r²SCAN+D3(BJ)+SOC gives YSn3 (Fm-3m) (at 3 GPa) an average DOS within approximately ±0.2 eV of the Fermi level of 0.661 states/eV per atom.
PBE gives RuRhAl2 (P4/mmm) an average DOS within approximately ±0.2 eV of the Fermi level of 0.417 states/eV per atom and a mean Fermi velocity ⟨vF⟩ of 5.524 10⁵ m/s.
PBEsol gives tetragonal Mo1 N3 Ti1 Zr1 (I4mm) an average DOS within approximately ±0.2 eV of the Fermi level of 0.496 states/eV per atom.
PBE predicts that tetragonal Ge1 Hf2 (I4/mcm) (at p = 9 GPa) has an average DOS within approximately ±0.2 eV of the Fermi level of 0.374 states/eV per atom.
PBEsol gives cubic Hf3 N4 V1 (Pm-3m) (remark: not the ground state) an average DOS within approximately ±0.2 eV of the Fermi level of 0.452 states/eV per atom, a spin polarization ratio near the Fermi energy of 26.26 %, a G_Hill of 173.5 GPa, a polycrystalline Young's modulus (Hill) of 429.4 GPa, an elastic constant C11 of 624.0 GPa and an elastic constant C12 of 96.94 GPa.
LDA predicts that Cr3Si-type Mo₃Si (remark: doubtful) has an average DOS within approximately ±0.2 eV of the Fermi level of 0.398 states/eV per atom.
PBE gives cubic B1 P1 (Fm-3m) an average DOS within approximately ±0.2 eV of the Fermi level of 0.382 states/eV per atom, a mean Fermi velocity ⟨vF⟩ of 11.01 10⁵ m/s and an energy difference ΔE with respect to the zincblende phase of 1067 meV atom⁻¹.
r2SCAN gives rhombohedral Ta2 W3 (R-3m) an average DOS within approximately ±0.2 eV of the Fermi level of 0.393 states/eV per atom, a free-carrier plasma energy averaged over all directions of 5.874 eV, an in-plane Drude plasma frequency of 6.098 eV, a Drude plasma energy ħω_p along the c axis of 5.399 eV, a bulk resistivity × MFP, directional mean of 11.38 10⁻¹⁶ Ω m² and a resistivity–mean free path product in the basal plane of 10.66 10⁻¹⁶ Ω m².